Simulation summary

## Rb2NiFeS4 (Fddd)
r2SCAN+rVV10 results
atomic volume: 25.5 Å³ per atom

## RbPbAs (No. 186)
HSE06 results
calculated direct band gap: 0.86 eV
calculated band gap in the presence of spin-orbit coupling: 0.44 eV
calculated E_g^dir (with SOC): 0.48 eV

## W₂RuIr (No. 51)
r²SCAN results
interband ε_2 at 0.5 eV: 42
interband ε_2 at 0.75 eV: 19
interband ε_2 at 1 eV: 13
interband ε_2 at 1.25 eV: 21
interband ε_2 at 1.5 eV: 33
interband ε_2 at 2 eV: 27

## Li₂CaGe₂Te₄ (No. 166)
r2SCAN+rVV10 results
calculated density: 4.92 g/cc
ΔE vs. competing phases: 100 meV atom⁻¹
cohesive energy per atom: 3.37 eV/atom

## cubic Lu₂O₃
HSE06 results
calculated E_g: 5.32 eV
lab value: band gap = 5.8 eV (cubic)

## Li₂EuGeS₄ (No. 121)
r²SCAN results
unsigned quadrupole coupling constant (QCC) of Eu: 31.6 MHz
maximum europium nuclear quadrupole resonance (NQR) frequency: 9.48 MHz
V_zz(Ge): 0.73 ×10²¹ V/m²
asymmetry parameter of the electric field gradient at Ge: 0.00
unsigned quadrupole coupling constant (QCC) of Ge: 3.45 MHz
maximum germanium nuclear quadrupole resonance (NQR) frequency: 0.576 MHz

## S (Cmme), at 1.5 GPa
LDA results
lowest zone-center optical phonon frequency (negative if imaginary): 93.39 cm-1

## Cu₃MnO₆ (No. 14)
r2SCAN+U results
net magnetization: 0.00 Bohr magnetons per atom

## Sr₂CaIrO₆ (No. 14), at 600 K
r²SCAN results
frequency below which phonons contribute 50% of κ_L in 100 nm grains: 58 cm-1
frequency below which phonons contribute 90% of κ_L in 100 nm grains: 145 cm-1

## scheelite GdVO₄, at 600 K
r²SCAN results
lattice heat conductivity: 3.3 W/(m K)
k_L (no isotope scattering): 3.4 W/(m K)
lattice thermal conductivity at a grain size of 100 nm: 2.8 W/(m K)
lattice thermal diffusivity α_L: 1.1 mm²/s
isochoric heat capacity per unit volume: 3.11 MJ/(m³ K)
heat-capacity-weighted mean anharmonic linewidth relative to frequency (%): 3.5

## NaZnInCl₆ (No. 163)
r2SCAN with spin–orbit coupling results
spin splitting ΔE_VB: 0.00 meV
linear spin-splitting coefficient for holes: 0.00 eV Å
conduction band spin-splitting energy: 0.00 meV
linear spin-splitting coefficient of the conduction band: 0.00 eV Å

## Sn₃SeTe₅ (No. 156)
HSE06+D3(BJ) results
density of states within about 0.2 eV of the Fermi energy: 0.437 states/eV per atom

## Cr₃GaN (No. 115)
r²SCAN results
atomic volume: 12.5 Å³ per atom

## MoO₃(111) (No. 63), outermost layer half a layer of O, subsurface O and O
r²SCAN results
outward shift δz of outer O atoms with respect to mid-slab: -0.01 Å

## In₂SeCl₄ (No. 139)
SCAN+rVV10 results
atomic volume: 30.0 Å³ per atom

## Cu2GeS3 (Imm2), neutral S vacancy, site 2b at 0 0.5 0.26, S-rich
r²SCAN results
formation energy before relaxation: 2.76 eV
total moment difference (final − initial): 0.0 Bohr magnetons